Ag2SSiTe3Zn (Cm, no. 8) by strained cells' levels (r2SCAN, without spin-orbit coupling) → electrons' deformation potential 5.4 eV
AgGaAl2Sb2Te2 (P-4m2), temperature: 900, bands: hse06, carriers: electrons, doping: 19 by strained cells' levels (r2SCAN, without spin-orbit coupling) → electrons' deformation potential 4.3 eV